First-principles data

## Ba4AgN (space group P21/c)
DFT-r2SCAN results
electron population outside the atomic regions per formula unit: 0.11

## MgNb2Rh2 intermetallic (space group P4/mbm)
DFT-r2SCAN results
electron population outside the atomic regions per formula unit: 0.06

## Sr6CaH12 (space group R-3)
DFT-r2SCAN results
electron population outside the atomic regions per formula unit: 0.10

## Ca3SeF3 (space group R-3)
DFT-r2SCAN results
electron population outside the atomic regions per formula unit: 0.46

## Sc14ZrAl intermetallic (space group Amm2)
DFT-r2SCAN results
electron population outside the atomic regions per formula unit: 0.77

## LaMg9Ga3 (space group C2/m)
DFT-r2SCAN results
electron population outside the atomic regions per formula unit: 0.87

## PtBe5 (space group F-43m)
DFT-r2SCAN results
electron population outside the atomic regions per formula unit: 2.93

## La4IrZn intermetallic (space group F-43m)
DFT-r2SCAN results
electron population outside the atomic regions per formula unit: 0.04

## Ba2NiPt intermetallic (space group R3m)
r²SCAN+rVV10 results
electron population outside the atomic regions per formula unit: 0.07

## Sc3AgAu (space group Cmcm)
DFT-r2SCAN results
electron population outside the atomic regions per formula unit: 0.24

## La2Mg15Al2 intermetallic (space group R-3m)
DFT-r2SCAN results
electron population outside the atomic regions per formula unit: 13.32

## Sc3PdGa intermetallic (space group Cmcm)
DFT-r2SCAN results
electron population outside the atomic regions per formula unit: 0.25

## Mg14HfBi (space group P-6m2)
DFT-r2SCAN results
electron population outside the atomic regions per formula unit: 0.23

## zirconium boride (Zr2B) (space group R3m)
DFT-r2SCAN results
electron population outside the atomic regions per formula unit: 0.05